Simulation summary

At the DFT-r2SCAN level, PdRuY2 [Fm-3m] shows a mean Bader charge (Y) of 1.58 e, a mean Bader charge (Ru) of -1.72 e and a mean Bader charge (Pd) of -1.43 e.
According to DFT-r2SCAN, B7FMg3O13 [R3c] has a mean Bader charge (Mg) of 1.78 e, a mean Bader charge (B) of 2.44 e, a mean Bader charge (O) of -1.65 e and a mean Bader charge (F) of -0.92 e.
According to DFT-r2SCAN, HfLaNi10 [Pmmm] has a mean Bader charge (La) of 1.43 e, a mean Bader charge (Hf) of 1.81 e and a mean Bader charge (Ni) of -0.32 e.
At the DFT-r2SCAN level, Al13Cr4Ge4 [F-43m] shows a mean Bader charge (Cr) of -1.49 e, a mean Bader charge (Al) of 0.92 e and a mean Bader charge (Ge) of -1.50 e.
At the DFT-r2SCAN level, Pt3BBi [C2/m] shows a mean Bader charge (Pt) of -0.41 e, a mean Bader charge (B) of 0.44 e and a mean Bader charge (Bi) of 0.79 e.
According to DFT-r2SCAN, Bi4Ni2Rh [C2/m] has a mean Bader charge (Ni) of -0.24 e, a mean Bader charge (Rh) of -0.50 e and a mean Bader charge (Bi) of 0.24 e.
At the r2SCAN+rVV10 level, C8H18N4O6 [P2_1/c] shows a mean Bader charge (C) of 1.12 e, a mean Bader charge (H) of 0.21 e, a mean Bader charge (O) of -1.25 e and a mean Bader charge (N) of -1.31 e.
According to DFT-r2SCAN, CuF8KNa2 [P-1] has a mean Bader charge (K) of 0.92 e, a mean Bader charge (Na) of 0.91 e, a mean Bader charge (Cu) of 1.81 e and a mean Bader charge (F) of -0.57 e.